Computed values

Crystal	Space group	Method	Result
Co₂Ta	I4/mmm	HSE06	unit cell volume 82.28 Å³; number of formula units Z 2
Cs2K2ZnBiP	R3m	SevenNet-0 (machine-learned potential)	conventional cell volume (hexagonal axes, 21 atoms) 983.0 Å³; volume per atom 46.81 Å³
In₅PdZr	P4/mmm	r²SCAN	unit cell volume 155.3 Å³; number of atoms in the cell 7
CSi₇	Cm	GGA-PBEsol	cell volume 276.4 Å³; number of atoms in the cell 16
CdZnS2	P3m1	MACE-MPA-0+D3(BJ) (machine-learned potential)	unit cell volume (4 atoms) 89.05 Å³
BiLi₂SbO₆	R3	GGA-PBE	unit cell volume (hexagonal axes) 373.9 Å³; number of atoms in the cell 30; volume per atom 12.46 Å³
K2CdGeSe4	I-42m	r2SCAN+D3(BJ)-ATM	volume of the unit cell 433.0 Å³; number of atoms in the cell 16
FeKO₂	Pbca	r²SCAN	unit cell volume 986.9 Å³; number of formula units Z 16; volume per atom 15.42 Å³
Au₄Nb	C2/m	GGA-PBEsol	unit-cell volume (Z = 2) 169.6 Å³; volume per atom 16.96 Å³
Au₃Ni₂Y₃	P-62m	GGA-PBEsol	cell volume V 154.5 Å³; number of atoms in the cell 8
GeSnO₃	R-3c	GGA-PBEsol	conventional cell volume (hexagonal axes) 373.4 Å³; number of atoms in the cell 30
Ti6InPb	Pm-3	PET-OMAD-S (machine-learned potential)	unit cell volume (Z = 1) 140.6 Å³